r2SCAN run on AlInTeO6 [P312], temperature: 300, carriers: electrons, doping: 19 finished: second-best-axis μ_n at 300 K computed with AMSET = 139 cm²/Vs, ratio of POP to total scattering rate for electrons in the pristine crystal at T = 300 K = 96 %, intrinsic electron–polar-phonon scattering rate at 300 K = 40.7 per ps, μ_n from AMSET at 300 K and 10¹⁹ electrons/cm³ = 117 cm²/Vs, σ (AMSET, n_e = 10¹⁹ cm⁻³, T = 300 K) = 187 S/cm, peak n-type ZT at 300 K with an assumed lattice thermal conductivity = 0.09